First-principles data

Calculations on palladium boride (Pd5B2) in C2/c (at 300 K) with r²SCAN (remark: metallic, and in good metals electrons carry most of the heat; the lattice part leaves out scattering by electrons, so may be too high) yield an electronic thermal conductivity κe at 300 K estimated using the Wiedemann-Franz law of 38 W m⁻¹ K⁻¹, a κph of 2.8 W m⁻¹ K⁻¹, a lattice contribution to thermal conductivity in the isotopically pure limit of 2.8 W m⁻¹ K⁻¹, a lattice thermal conductivity κL for 100 nm grains of 2.3 W m⁻¹ K⁻¹, a lattice contribution to the thermal diffusivity of 0.93 mm²/s, a CV/V of 2.98 MJ/(m³ K) and a Cv-weighted anharmonic phonon linewidth as % of frequency of 3.4.
With HSE06, we obtain for a S_N center in N-wollastonite (NO2SiY) in C2/c (site 8f at 0.1 0.34 0.12) (remark: By its imaginary polar vibration the perfect crystal would distort at 0 K, and these numbers are for the undistorted form) a (+/−) charge transition level above the VBM of 4.23 eV, a (+/−) charge transition level below the CBM of 1.54 eV, a (−/3−) charge transition level above the VBM of 4.94 eV and a (−/3−) charge transition level below the CBM of 0.82 eV.